Computed values

## orthorhombic CdCr$_{2}$SeS$_{3}$ [Imm2, no. 44]
DFT (r2SCAN) results
magnetic moment per formula unit: 6.00 μB

## triclinic SrNi$_{2}$(PO$_{4}$)$_{2}$ [P-1, no. 2]
r²SCAN+U results
total spin moment per formula unit: 0.00 μB

## tetragonal BaLaMnO$_{4}$ [P4/mmm, no. 123]
DFT (r2SCAN) results
remark: the magnetic order is undecided
net magnetic moment per f.u.: 0.24 μB

## Dy2ZnTiO6 [Pm]
DFT (r2SCAN) results
remark: 4f moments left out
total magnetic moment: 0.00 μB per formula unit

## CsRb2FeO3 [C2/m]
PBE+U results
total spin moment: 0.00 μB/formula unit

## Hf2ReIr [Amm2]
DFT (r2SCAN) results
magnetic moment per formula unit: 0.00 μB

## trigonal Tm$_{2}$O$_{2}$Se [P-3m1, no. 164]
DFT (r2SCAN) results
remark: other calculations of this phase find no net moment
net magnetic moment: 3.94 μB/formula unit

## rhombohedral Li$_{4}$Ca$_{3}$(CO$_{3}$)$_{5}$ [R32, no. 155]
DFT (r2SCAN) results
total magnetic moment: 0.00 μB per formula unit

## hexagonal Sr$_{2}$Mg$_{3}$Al [P6$_{3}$/mmc, no. 194]
DFT (r2SCAN) results
magnetic moment: 0.00 μB/formula unit

## orthorhombic ZnInAsTe [I2$_{1}$2$_{1}$2$_{1}$, no. 24]
DFT (r2SCAN) results
magnetic moment: 0.00 μB per formula unit

## orthorhombic CoCu [Cmmm, no. 65]
r²SCAN+rVV10 results
remark: another spin order may be lower
magnetic moment: 1.78 μB per formula unit

## monoclinic Bi$_{5}$FeTi$_{3}$O$_{15}$ [P2$_{1}$, no. 4]
r²SCAN+U results
magnetic moment: 0.00 μB per formula unit

## triclinic ZrCl$_{2}$ [P-1, no. 2]
r²SCAN+rVV10 results
total magnetic moment: 0.00 μB per formula unit

## rhombohedral MgScCoNi$_{3}$ [R3m, no. 160]
DFT (PBEsol) results
remark: another spin order may be lower
total magnetic moment: 1.13 μB/formula unit

## orthorhombic Ca$_{3}$Mn$_{2}$O$_{5}$ [Immm, no. 71]
r²SCAN+rVV10 results
remark: another spin order may be lower
net magnetic moment per f.u.: 6.79 μB

## Ni₁₂TbB₆ [R3̄m]
DFT (r2SCAN) results
remark: 4f moments left out
total magnetic moment: 0.00 μB per formula unit

## trigonal Cd$_{2}$Zn$_{2}$Ti$_{9}$N$_{8}$ [P-3m1, no. 164]
DFT (r2SCAN) results
magnetic moment: 0.00 μB/formula unit

## orthorhombic Co$_{2}$Ni$_{6}$Zn [Immm, no. 71]
DFT (r2SCAN) results
net moment: 7.3 μB/formula unit

## rock-salt LuTe [Fm-3m, no. 225]
r²SCAN+rVV10 results
total spin moment: 0.00 μB/formula unit

## triclinic LaHfO$_{2}$(AsO$_{4}$) [P-1, no. 2]
r²SCAN+rVV10 results
total magnetic moment: 0.00 μB per formula unit

## NaPb7S8 [P4/mmm]
DFT (r2SCAN) results
magnetic moment per formula unit: 0.00 μB

## trigonal Hf$_{2}$Tl$_{2}$N [P-3m1, no. 164]
DFT (r2SCAN) results
magnetic moment: 0.00 μB per formula unit

## rhombohedral K$_{6}$V$_{6}$NiO$_{14}$ [R-3, no. 148]
PBE+U results
remark: another spin order may be lower
magnetic moment: 11.99 μB/formula unit

## hexagonal NaHf$_{3}$N$_{4}$ [P6$_{3}$/mmc, no. 194]
DFT (r2SCAN) results
magnetic moment: 0.00 μB per formula unit

## orthorhombic Rb$_{2}$NaVSe$_{4}$ [Fddd, no. 70]
r²SCAN+rVV10 results
magnetic moment: 0.00 μB per formula unit

## orthorhombic Ba$_{2}$LaGaTe$_{5}$ [Cmc2$_{1}$, no. 36]
r²SCAN+rVV10 results
total spin moment: 0.00 μB/formula unit

## trigonal PbMn$_{2}$O$_{6}$ [P-31m, no. 162]
PBEsol+U+SOC results
remark: not the ground state
magnetic moment: 6.00 μB/formula unit

## tetragonal SrGa$_{6}$Al$_{2}$ [P4/mmm, no. 123]
r²SCAN+rVV10 results
total magnetic moment: 0.00 μB per formula unit

## orthorhombic BaNd$_{2}$CoO$_{5}$ [Immm, no. 71]
DFT (r2SCAN) results
remark: other calculations of this phase find no net moment
total spin moment: 9.0 μB per formula unit

## tetragonal NaLi$_{2}$CuH$_{4}$ [I-42m, no. 121]
hybrid DFT (HSE06) results
total magnetic moment: 0.00 μB/formula unit

## ThIrTe [P4/nmm]
r²SCAN+rVV10 results
total magnetic moment: 0.00 μB per formula unit

## tetragonal Ba$_{2}$NiP$_{2}$ [I4/mmm, no. 139]
optB88-vdW results
remark: another spin order may be lower
total magnetic moment per formula unit: 1.24 μB